Calculated properties

Zr2CrPt in Cmmm / r²SCAN (remark: another spin order may be lower) / net magnetic moment 0.66 μB/formula unit
tetragonal Li$_{3}$CsCl$_{4}$ in I$\bar{4}$m2 / r²SCAN / net magnetic moment 0.00 μB/formula unit